First-principles data

Au$_2$Ga$_2$YZn$_2$ (R$\bar{3}$m) / r²SCAN / energy above hull: 84 meV/atom / cohesive energy: 3.23 eV/atom / states at Fermi level: 0.33 per eV per atom / unenhanced Sommerfeld coefficient: 5.46 mJ/(mol K²) / density: 9.82 g/cm³ / formation energy with spin-orbit coupling: -0.445 eV/atom
Mo$_2$SSe$_2$Te (P3m1) / PBEsol+DMFT / electronic heat capacity coefficient γ: 5.496 mJ/(mol K²)
BeCd$_4$S$_5$ (I$\bar{4}$) / r²SCAN / vibrational entropy (50 K): 50 J/(mol K) / vibrational entropy (100 K): 119 J/(mol K) / vibrational entropy (200 K): 235 J/(mol K) / vibrational entropy (298 K): 320 J/(mol K) / vibrational entropy (600 K): 484 J/(mol K) / vibrational entropy (1000 K): 609 J/(mol K)
Cr$_2$GaPt$_9$ (P4/mmm) / r²SCAN / energy above hull: 6 meV/atom / cohesive energy: 5.45 eV/atom / states at Fermi level: 1.05 per eV per atom / unenhanced Sommerfeld coefficient: 29.8 mJ/(mol K²) / density: 17.99 g/cm³ / formation energy with spin-orbit coupling: -0.358 eV/atom
AlS$_7$VY$_3$ (P6$_3$) / r²SCAN / isochoric heat capacity (50 K): 55 J/(mol K) / isochoric heat capacity (100 K): 148 J/(mol K) / isochoric heat capacity (200 K): 238 J/(mol K) / isochoric heat capacity (298 K): 268 J/(mol K) / isochoric heat capacity (600 K): 290 J/(mol K) / isochoric heat capacity (1000 K): 296 J/(mol K)
CuO$_3$V (Im$\bar{3}$) / PBEsol+DMFT / electronic heat capacity coefficient γ: 26.895 mJ/(mol K²)
Co$_4$NiSc$_5$ (P4/mmm) / PBEsol+DMFT / electronic heat capacity coefficient γ: 28.26 mJ/(mol K²)
Te$_5$Ti (Cmcm) / a learned potential, harmonic, at constant volume, without any electrons' part, on a structure that the potential relaxed and DFT didn't / harmonic heat capacity at 298 K by a learned potential: 144.0 J/(mol K)